formula & space group & system & functional & remark & result \\
\hline
As1 Cd1 Cs1 & P4/nmm, tetragonal & - & r2SCAN+rVV10, harmonic & - & ratio of the frequencies just above and just below the lowest phonon gap in r2SCAN (1 for a gapless spectrum) 1.22; zero-point energy (r2SCAN) 17.5 meV per atom; DFT (r2SCAN) vibrational entropy at T = 298 K 142.2 J/(mol K) \\
PdSn$_3$ with 7/24 substitution of Sn atoms by Sb & - & - & r2SCAN & it fails the test of stability & volume change relative to the constituent elements -7.61 %; Δ$_f$H -0.2427 eV/atom; energy above the convex hull of competing phases 0.0743 eV/atom \\
Mn3 Na3 Se8 Ta1 & R$\bar{3}$m, rhombohedral & - & r2SCAN & - & energy above hull (E$_{hull}$) 22 meV per atom; cohesive energy of the solid 3.74 eV per atom; electronic density of states at the Fermi level N(E$_F$) 0.32 per eV per atom; unrenormalised electronic heat capacity coefficient 11.2 mJ/(mol K²); calculated density 5.03 g/cm3; ΔE$_f$ with SOC -0.998 eV per atom \\
Mg1 Rh2 Sn2 Y1 & P$\bar{3}$m1, trigonal & - & PBEsol+DMFT & - & Sommerfeld coefficient γ 7.440 mJ/(mol K²) \\
Cd1 Cu3 Te6 Zn2 & P3m1, trigonal & - & PBEsol+DMFT & - & Sommerfeld coefficient γ 14.60 mJ/(mol K²) \\
Mg1 Ti1 Zn1(001) & P4/nmm, tetragonal & 10.3 Å thick & PBEsol+DMFT & - & Sommerfeld coefficient γ 4.485 mJ/(mol K²) \\
Ag1 F5 Mg2 & Cmcm, orthorhombic & - & r2SCAN & - & heat capacity C$_v$ at 50 K 32.8 J/(mol K); heat capacity C$_v$ at 100 K 78.4 J/(mol K); heat capacity C$_v$ at 200 K 141.6 J/(mol K); heat capacity C$_v$ at 298 K 168.0 J/(mol K); heat capacity C$_v$ at 600 K 190.4 J/(mol K); heat capacity C$_v$ at 1000 K 196.0 J/(mol K) \\
Hf1 Nb3 O8 & R$\bar{3}$m, rhombohedral & +2% equibiaxial strain in (0001) & PBEsol+DMFT & doubtful: the run may have ended in a false, metastable or unconverged electronic or spin state & Sommerfeld coefficient γ 36.41 mJ/(mol K²) \\
KLiFe2P2 & P4mm & - & r2SCAN & - & cohesive energy of the solid 3.59 eV per atom; electronic density of states at the Fermi level N(E$_F$) 0.10 per eV per atom; unrenormalised electronic heat capacity coefficient 1.38 mJ/(mol K²); calculated density 3.20 g/cm3 \\
TaIrCo4 & F-43m & - & PBEsol+DMFT & - & Sommerfeld coefficient γ 74.64 mJ/(mol K²) \\
vacancy-ordered double perovskite Cs$_2$PtBr$_6$ & - & - & r2SCAN+rVV10 & - & heat capacity C$_v$ at 50 K 122.4 J/(mol K); heat capacity C$_v$ at 100 K 180.9 J/(mol K); heat capacity C$_v$ at 200 K 211.5 J/(mol K); heat capacity C$_v$ at 298 K 217.8 J/(mol K); heat capacity C$_v$ at 600 K 223.2 J/(mol K); heat capacity C$_v$ at 1000 K 224.1 J/(mol K) \\
Ba3In2Ga2 & C2/m & - & r2SCAN & - & energy above hull (E$_{hull}$) 36 meV per atom; cohesive energy of the solid 2.91 eV per atom; electronic density of states at the Fermi level N(E$_F$) 0.53 per eV per atom; unrenormalised electronic heat capacity coefficient 8.75 mJ/(mol K²); calculated density 5.25 g/cm3 \\
B4 C4 Nb7 & Immm, orthorhombic & - & r2SCAN, harmonic & - & ratio of the frequencies just above and just below the lowest phonon gap in r2SCAN (1 for a gapless spectrum) 1.47; zero-point energy (r2SCAN) 77.2 meV per atom; DFT (r2SCAN) vibrational entropy at T = 298 K 236 J/(mol K) \\
Ba1 Fe2 O8 P2 & P1, triclinic & - & r2SCAN+U & - & heat capacity C$_v$ at 50 K 40 J/(mol K); heat capacity C$_v$ at 100 K 101 J/(mol K); heat capacity C$_v$ at 200 K 179 J/(mol K); heat capacity C$_v$ at 298 K 225 J/(mol K); heat capacity C$_v$ at 600 K 286 J/(mol K); heat capacity C$_v$ at 1000 K 309 J/(mol K) \\
C2 Ir1 U2 & I4/mmm, tetragonal & - & r2SCAN & - & energy above hull (E$_{hull}$) 0.0 meV per atom; cohesive energy of the solid 7.12 eV per atom; electronic density of states at the Fermi level N(E$_F$) 0.67 per eV per atom; unrenormalised electronic heat capacity coefficient 7.90 mJ/(mol K²); calculated density 15.04 g/cm3; ΔE$_f$ with SOC -0.531 eV per atom \\
Ga4 Sc1 V2 & I4/mmm, tetragonal & at 8 GPa & PBEsol+DMFT & - & Sommerfeld coefficient γ 10.094 mJ/(mol K²) \\